DFT results

a-GeSiTe (atomic ratio Ge:Si:Te = 21:16:63) was studied in hybrid DFT (HSE06) (remark: a learned potential made the glass), where its computed gap without tail states equals 1.355 eV.
Within hybrid DFT (HSE06), a-AsSe3 (remark: a learned potential made the glass) is found to have a computed gap without tail states of 2.112 eV.
Within hybrid DFT (HSE06), amorphous Ge23Sb11Te66 (remark: a learned potential made the glass) is found to have a computed gap without tail states of 1.215 eV.
Within hybrid DFT (HSE06), a-AsSe (atomic ratio As:Se = 31:69) (remark: a learned potential made the glass) is found to have a computed gap without tail states of 2.203 eV.